Compound & Space group & Method & Remark & Magnetic moment [μB/formula unit] \\
\hline
InNiCuF₆ & #163 & r2SCAN+U & - & 0.00 \\
Tl2MgCl8 & C2/m & r2SCAN+rVV10 & - & 0.00 \\
ScSiBO₅ & #15 & r2SCAN & - & 0.00 \\
Al₃TiZr₄ & #69 & PBEsol & - & 0.18 \\
HoTa4C5 & C2/m & PBE & 4f moments left out & 0.00 \\
CuPd₅P & #123 & r2SCAN & - & 0.00 \\
Fe(SO4)(OH) & P-1 & r2SCAN+U+rVV10 & - & 0.00 \\
Ru₃LaB₂ & #191 & LDA & - & 0.00 \\
SnCuNaS₃ & #63 & r2SCAN+rVV10 & - & 0.00 \\
HgGa₂Se₄ (mercury gallium selenide) & #121 & r2SCAN+rVV10 & - & 0.00 \\
TiPb₃O₆ & #36 & r2SCAN+rVV10 & - & 0.00 \\
Fe₄MgKAs₄ & #123 & r2SCAN & - & 0.00 \\
Zn₂CdMgTe₄ & #121 & r2SCAN+rVV10 & - & 0.00 \\
Al₂Cu₂Te₃Se & #5 & HSE06 & - & 0.00 \\
TaBaO₃ & #221 & r2SCAN & - & 0.00 \\
Cr2O3 & R-3c & PBE0 & in its own antiferromagnetic order & 0.00 \\
LuScGe2 & Pmmn & r2SCAN & - & 0.00 \\
Mo₄N₅ & #12 & r2SCAN & - & 0.00 \\
WVS4 & P-6m2 & PBE & another spin order may be lower & 0.81 \\
In₂NiTi & #63 & r2SCAN & - & 0.00 \\
InSc₃S₆ & #5 & r2SCAN & - & 0.00 \\
AlAg₂Ca₂ & #71 & r2SCAN & - & 0.00 \\
In3GaBi4 & P-43m & r2SCAN+rVV10 & - & 0.00 \\
AlNiLiF₆ & #102 & r2SCAN+U & - & 0.00 \\